Computed values

Q: What does EAM (force field) give for NiMoAl$_{10}$ in P312?
A: The volume of the unit cell is 196.9 Å³, the number of atoms in the cell is 12 and the volume per atom is 16.41 Å³.

Task: estimate the r2SCAN+rVV10 result for Rb2PdSe2 in Immm.
Answer: volume of the unit cell 288.3 Å³, number of atoms in the cell 10 and volume per atom 28.83 Å³

Q: What does rVV10 give for TaMoSe3Te in P3m1?
A: The volume of the unit cell is 140.1 Å³, the number of atoms in the cell is 6 and the volume per atom is 23.35 Å³.

Q: What does MACE-MPA-0 (machine-learned potential) give for rhombohedral lanthanum cobaltate?
A: The volume of the unit cell (hexagonal axes) is 359.0 Å³, the number of formula units Z is 6 and the volume per atom is 11.97 Å³.

Task: estimate the DFT-r2SCAN result for GdBiTe$_3$ in R3m.
Answer: volume of the unit cell (hexagonal axes) 542.2 Å³ and number of formula units Z 3

Q: What does r2SCAN+rVV10 give for SnGe6Si in R3m?
A: The volume of the unit cell (hexagonal axes) is 569.3 Å³ and the number of formula units Z is 3.

Task: estimate the DFT (LDA) result for NaSbS2 in C2/c.
Answer: volume of the unit cell 347.4 Å³ and number of formula units Z 4

Task: estimate the r2SCAN+D3(BJ)-ATM result for VSi3C4 in Cm.
Answer: volume of the unit cell (16 atoms) 170.5 Å³

Q: What does DFT-r2SCAN give for CaY$_2$Al$_3$Si$_3$ in P$\bar{6}$2m?
A: The volume of the unit cell (18 atoms) is 373.0 Å³.

Task: estimate the DFT-HSE06 result for Th$_2$C$_2$Te in C2/m.
Answer: volume of the unit cell (10 atoms) 217.0 Å³

Task: estimate the DFT-PBEsol result for IrNi5 in Cm.
Answer: volume of the unit cell (12 atoms) 133.9 Å³

Q: What does MACE-MPA-0 (machine-learned potential) give for K$_7$NaO$_4$ in Imm2?
A: The volume of the unit cell is 610.2 Å³, the number of formula units Z is 2 and the volume per atom is 25.43 Å³.

Task: estimate the DFT-r2SCAN result for KFeO in I4/mmm.
Answer: volume of the unit cell (24 atoms) 496.8 Å³

Task: estimate the SevenNet-l3i5+D3(BJ) (machine-learned potential) result for SnO2 in P3221.
Answer: volume of the unit cell (Z = 3) 145.9 Å³ and volume per atom 16.21 Å³

Task: estimate the DFT-r2SCAN result for Ca$_6$MgNi in R$\bar{3}$m.
Answer: volume of the unit cell (hexagonal axes) 882.2 Å³ and number of atoms in the cell 24

Task: estimate the PBE+D3(BJ) result for Ga$_4$Te$_2$SeS in P3m1.
Answer: volume of the unit cell 211.6 Å³ and number of formula units Z 1